Computed values

With hybrid DFT (HSE06), we obtain for MgAu4As2 (P42/mnm) (remark: doubtful: it includes the strain energy of another functional's geometry) a formation energy of -0.02 eV atom⁻¹.

Calculations on BaBAsO5 (P3121) with DFT (r2SCAN) yield a formation energy of -2.40 eV atom⁻¹.

With rVV10, we obtain for VNi2Se6 (C2/m) a formation energy of -0.32 eV atom⁻¹.

Calculations on Rb3Lu(BO3)2 (P-3m1) with DFT (r2SCAN) yield a formation energy of -2.64 eV atom⁻¹.

With BEEF-vdW, we obtain for Mo5Ag2 (C2/m) (remark: doubtful: it includes the strain energy of another functional's geometry) a formation energy of 0.49 eV atom⁻¹.

With DFT (r2SCAN), we obtain for RaCdP2O7 (P-1) a formation energy of -2.56 eV atom⁻¹.

Calculations on CdSn2TeO8 (C2/c) with DFT (r2SCAN) yield a formation energy of -1.50 eV atom⁻¹.

Calculations on KRu(PO4)2 (P-1) with DFT (r2SCAN) yield a formation energy of -1.99 eV atom⁻¹.

Calculations on PdIBr (P21/c) with r2SCAN+rVV10 yield a formation energy of -0.34 eV atom⁻¹.

Calculations on Ca3Zn2Ga (P-3m1) with TM (remark: doubtful: it includes the strain energy of another functional's geometry) yield a formation energy of -0.23 eV atom⁻¹.

With DFT (r2SCAN), we obtain for TiV2Ga2 (P4/mbm) a formation energy of -0.29 eV atom⁻¹.

With DFT (r2SCAN), we obtain for Ni2RhGa (P4/mmm) a formation energy of -0.30 eV atom⁻¹.